DFT results

Calculations on Ce₂BiN (cerium bismuth nitride) (#129) with r2SCAN+rVV10 yield a compression modulus of 60 GPa.